First-principles data

HgGeAsBr (space group P3m1) was studied in r2SCAN+rVV10 shifted to the HSE06 gap, where its calculated absorption threshold measured from the band-gap energy equals 0.29 eV, its direct absorption onset at α = 10 μm⁻¹ equals 2.39 eV, its absorption coefficient at 589 nm from direct transitions equals 1.2 per μm and its η_max of an ideal 0.5 μm thick solar cell (direct transitions only) equals 16.9 %.
Ba2ZnTeS5 (space group Cmc21) was studied in r2SCAN+rVV10 shifted to the HSE06 gap, where its calculated absorption threshold measured from the band-gap energy equals 0.67 eV, its direct absorption onset at α = 10 μm⁻¹ equals 2.58 eV, its absorption coefficient at 589 nm from direct transitions equals 2.8 per μm and its η_max of an ideal 0.5 μm thick solar cell (direct transitions only) equals 18.3 %.
NaBa3US6 (space group R-3c) was studied in r2SCAN+rVV10 shifted to the HSE06 gap, where its calculated absorption threshold measured from the band-gap energy equals 0.49 eV, its direct absorption onset at α = 10 μm⁻¹ equals 3.47 eV, its absorption coefficient at 589 nm from direct transitions equals 0.00 per μm and its η_max of an ideal 0.5 μm thick solar cell (direct transitions only) equals 2.5 %.
Within r2SCAN shifted to the HSE06 gap, Ba7Ta3O15 (space group P1) is found to have a calculated absorption threshold measured from the band-gap energy of 0.05 eV, a direct absorption onset at α = 10 μm⁻¹ of 6.31 eV, an absorption coefficient at 589 nm from direct transitions of 0.00 per μm and a η_max of an ideal 0.5 μm thick solar cell (direct transitions only) of 18.4 %.
Within r2SCAN+rVV10 shifted to the HSE06 gap, Tl2NbI4Br2 (space group C2/m) is found to have a calculated absorption threshold measured from the band-gap energy of 0.34 eV, a direct absorption onset at α = 10 μm⁻¹ of 2.63 eV, an absorption coefficient at 589 nm from direct transitions of 0.69 per μm and a η_max of an ideal 0.5 μm thick solar cell (direct transitions only) of 12.3 %.
Sr2NiHfS5 (space group Cmc21) was studied in r2SCAN shifted to the HSE06 gap, where its calculated absorption threshold measured from the band-gap energy equals 0.22 eV, its direct absorption onset at α = 10 μm⁻¹ equals 2.45 eV, its absorption coefficient at 589 nm from direct transitions equals 2.5 per μm and its η_max of an ideal 0.5 μm thick solar cell (direct transitions only) equals 25.0 %.
CsYZnTe3 (space group Cmcm) was studied in r2SCAN+rVV10 shifted to the HSE06 gap, where its calculated absorption threshold measured from the band-gap energy equals 0.17 eV, its direct absorption onset at α = 10 μm⁻¹ equals 2.86 eV, its absorption coefficient at 589 nm from direct transitions equals 0.00 per μm and its η_max of an ideal 0.5 μm thick solar cell (direct transitions only) equals 14.5 %.
Within r2SCAN+U shifted to the HSE06 gap, LaTi3O7 (space group P21/m) is found to have a calculated absorption threshold measured from the band-gap energy of 0.08 eV, a direct absorption onset at α = 10 μm⁻¹ of 1.46 eV, an absorption coefficient at 589 nm from direct transitions of 20 per μm and a η_max of an ideal 0.5 μm thick solar cell (direct transitions only) of 29.7 %.
Within r2SCAN shifted to the HSE06 gap, NaLi2GdBi2 (space group P-3m1) is found to have a calculated absorption threshold measured from the band-gap energy of 0.62 eV, a direct absorption onset at α = 10 μm⁻¹ of 1.29 eV, an absorption coefficient at 589 nm from direct transitions of 48 per μm and a η_max of an ideal 0.5 μm thick solar cell (direct transitions only) of 1.8 %.
CsPaTe2Cl (space group P21/m) was studied in r2SCAN+rVV10 shifted to the HSE06 gap, where its calculated absorption threshold measured from the band-gap energy equals 0.13 eV, its direct absorption onset at α = 10 μm⁻¹ equals 3.75 eV, its absorption coefficient at 589 nm from direct transitions equals 0.00 per μm and its η_max of an ideal 0.5 μm thick solar cell (direct transitions only) equals 10.7 %.
Within r2SCAN shifted to the HSE06 gap, ZrNbO4 (space group Cmmm) is found to have a calculated absorption threshold measured from the band-gap energy of 0.25 eV, a direct absorption onset at α = 10 μm⁻¹ of 1.59 eV and a η_max of an ideal 0.5 μm thick solar cell (direct transitions only) of 24.6 %.
SrLaAuSe3 (space group Cmcm) was studied in r2SCAN+rVV10 shifted to the HSE06 gap, where its calculated absorption threshold measured from the band-gap energy equals 0.09 eV, its direct absorption onset at α = 10 μm⁻¹ equals 2.99 eV, its absorption coefficient at 589 nm from direct transitions equals 0.52 per μm and its η_max of an ideal 0.5 μm thick solar cell (direct transitions only) equals 18.5 %.